Simulation summary

AuGeS (Pca2_1)
functional: r²SCAN
interband ε2 (0.5 eV): 42
interband ε2 (0.75 eV): 23
interband ε2 (1 eV): 15
interband ε2 (1.25 eV): 13
interband ε2 (1.5 eV): 9.7
interband ε2 (2 eV): 23

beta-Si3N4 (P6_3/m), V(Si) defect
functional: HSE06
remark: v_Si(-4) may not be converged; v_Si can rearrange into a lower defect
transition level above valence band (-3/-4): 3.39 eV
transition level below conduction band (-3/-4): 2.39 eV